{"compound": "tetragonal Pd4Sb", "space_group": "I4/m", "method": "r²SCAN", "unit cell volume (10 atoms) [Å³]": 159.3}
{"compound": "tetragonal Pt2PdGa", "space_group": "P4/mmm", "method": "r²SCAN", "cell volume [Å³]": 59.32, "number of atoms in the cell": 4}
{"compound": "orthorhombic BeSiAs2", "space_group": "Pmc21", "method": "r²SCAN", "cell volume (Z = 2) [Å³]": 151.5}
{"compound": "trigonal In3STe2", "space_group": "P-3m1", "method": "PBE", "unit cell volume [Å³]": 167.2, "number of atoms in the cell": 6}
{"compound": "tetragonal CaHfPt2", "space_group": "P4/mmm", "method": "r2SCAN+rVV10", "volume of the conventional unit cell (Z = 1) [Å³]": 78.79}
{"compound": "orthorhombic FeI2", "space_group": "Pnnm", "method": "r2SCAN+U", "conventional cell volume [Å³]": 193.7, "number of atoms in the cell": 6}
{"compound": "monoclinic AlSc2N3", "space_group": "C2/m", "method": "PET-OMat-S (machine-learned potential)", "unit cell volume (24 atoms) [Å³]": 255.0}
{"compound": "orthorhombic Rh3P", "space_group": "Pnma", "method": "r²SCAN", "cell volume (Z = 4) [Å³]": 215.5}
{"compound": "tetragonal Ni4BC", "space_group": "P4/mmm", "method": "PET-OMat-S (machine-learned potential)", "unit cell volume (6 atoms) [Å³]": 55.86, "volume per atom [Å³]": 9.310}
{"compound": "trigonal SnSi11", "space_group": "P3m1", "method": "LDA", "conventional cell volume (12 atoms) [Å³]": 246.2}
{"compound": "GeSiO4", "space_group": "Cmmm", "method": "SevenNet-l3i5 (machine-learned potential)", "cell volume (12 atoms) [Å³]": 105.4}
{"compound": "Ni2CuPb", "space_group": "I4/mmm", "method": "r²SCAN", "unit-cell volume [Å³]": 109.8, "number of formula units Z": 2}
{"compound": "tetragonal Ti4MoCo3", "space_group": "P4/mmm", "method": "PBEsol", "cell volume V (Z = 1) [Å³]": 106.3}
{"compound": "CuTe", "space_group": "P3m1", "method": "r2SCAN+rVV10", "unit-cell volume (Z = 3) [Å³]": 139.7}
{"compound": "hexagonal ScMg4Al3B16", "space_group": "P6/mmm", "method": "r²SCAN", "volume of the conventional unit cell [Å³]": 218.6, "number of formula units Z": 1}
{"compound": "tetragonal LuFeNS", "space_group": "P4/mmm", "method": "OFR2", "remark": "not the ground state", "cell volume (4 atoms) [Å³]": 56.75, "volume per atom [Å³]": 14.19}
{"compound": "hexagonal NaBaSb", "space_group": "P-62m", "method": "r²SCAN", "volume of the conventional unit cell (9 atoms) [Å³]": 319.9}
{"compound": "tetragonal La2CoLiC", "space_group": "P4/mmm", "method": "r²SCAN", "cell volume (Z = 1) [Å³]": 105.5}
{"compound": "hexagonal HfMoP", "space_group": "P-62m", "method": "WC", "cell volume V (Z = 3) [Å³]": 139.0, "volume per atom [Å³]": 15.44}
{"compound": "tetragonal La2Ta3NbRu6", "space_group": "I4mm", "method": "r²SCAN", "cell volume [Å³]": 433.6, "number of formula units Z": 2}
{"compound": "hexagonal close-packed Li", "method": "RPBE", "unit cell volume (2 atoms) [Å³]": 42.19}
{"compound": "triclinic CoSc2VN4", "space_group": "P-1", "method": "r²SCAN", "cell volume (16 atoms) [Å³]": 161.4}
{"compound": "LuNbN2", "space_group": "P63/mmc", "method": "optB88-vdW", "conventional cell volume [Å³]": 94.81, "number of atoms in the cell": 8, "volume per atom [Å³]": 11.85}
{"compound": "orthorhombic SnGeO4", "space_group": "Pnc2", "method": "SevenNet-0 (machine-learned potential)", "volume of the unit cell [Å³]": 131.5, "number of formula units Z": 2}
{"compound": "hexagonal Ba2CuAu", "space_group": "P63/mmc", "method": "vdW-DF3-opt1", "volume of the conventional unit cell [Å³]": 286.9, "number of atoms in the cell": 8, "volume per atom [Å³]": 35.86}
{"compound": "monoclinic GdHfF7", "space_group": "P21", "method": "r²SCAN", "volume of the conventional unit cell [Å³]": 285.3, "number of formula units Z": 2}
{"compound": "tetragonal CdGaAlTe4", "space_group": "I-4", "method": "r2SCAN+rVV10", "unit cell volume [Å³]": 450.5, "number of atoms in the cell": 14}
{"compound": "orthorhombic Ag5CdGe2", "space_group": "Pmm2", "method": "PET-OMAD-S (machine-learned potential)", "volume of the conventional unit cell (8 atoms) [Å³]": 138.3, "volume per atom [Å³]": 17.29}
{"compound": "tetragonal GdRu2Si2", "space_group": "I4/mmm", "method": "r²SCAN", "volume of the unit cell [Å³]": 167.3, "number of atoms in the cell": 10}
{"compound": "orthorhombic Be8S7O", "space_group": "Imm2", "method": "SevenNet-0 (machine-learned potential)", "unit cell volume [Å³]": 439.6, "number of formula units Z": 2}
{"compound": "monoclinic MnZnF4", "space_group": "P21/c", "method": "PBEsol", "remark": "not the ground state", "unit-cell volume (12 atoms) [Å³]": 147.1}
{"compound": "tetragonal Li2TlPO4", "space_group": "I-42m", "method": "MACE-MPA-0 (machine-learned potential)", "unit cell volume [Å³]": 209.1, "number of atoms in the cell": 16, "volume per atom [Å³]": 13.07}